Computed values

[DFT-r2SCAN] Sr2ZnGa3Ge4 (space group P-4m2): Zn NQCC (absolute value) = 1.98 MHz, highest nuclear quadrupole resonance frequency of zinc = 0.593 MHz
[r2SCAN+rVV10] BaThTe4 (space group C2/m): Th NQCC (absolute value) = 751 MHz, highest nuclear quadrupole resonance frequency of thorium = 200 MHz
[DFT-r2SCAN] Sc2Co2Sn (space group Cmmm): Co NQCC (absolute value) = 23.6 MHz, highest nuclear quadrupole resonance frequency of cobalt = 4.75 MHz, EFG Vzz (Sn) = -17.8 ×10²¹ V/m², EFG asymmetry parameter η at the Sn site = 0.30
[r2SCAN+rVV10] La3NbSb5 (space group P6_3/mcm): Nb NQCC (absolute value) = 65.6 MHz, highest nuclear quadrupole resonance frequency of niobium = 10.9 MHz
[DFT-r2SCAN] Ba2NiZn4 (space group I4/mmm): Ni NQCC (absolute value) = 7.58 MHz, highest nuclear quadrupole resonance frequency of nickel = 3.79 MHz
[r2SCAN+U] Li3NiOF3 (space group P4/mmm): O NQCC (absolute value) = 4.06 MHz, highest nuclear quadrupole resonance frequency of oxygen = 1.22 MHz
[DFT-r2SCAN] V3Al2C (space group P4_132): Al NQCC (absolute value) = 2.65 MHz, highest nuclear quadrupole resonance frequency of aluminum = 0.795 MHz, EFG Vzz (C) = -0.70 ×10²¹ V/m², EFG asymmetry parameter η at the C site = 0.00
[DFT-r2SCAN] La2Rh5InSi2 (space group P4/mbm): In NQCC (absolute value) = 138 MHz, highest nuclear quadrupole resonance frequency of indium = 23.0 MHz, EFG Vzz (Si) = -1.52 ×10²¹ V/m², EFG asymmetry parameter η at the Si site = 0.89